Sc₂HfTaOs₄ [P4/mmm] by phonons alone in PBEsol, at 300 K, with spin-orbit coupling -> electron-phonon resistivity at room temperature (SOC included) 5.03 micro-ohm cm, conduction-electron mean free path at room temperature with spin-orbit effects included 35.6 nm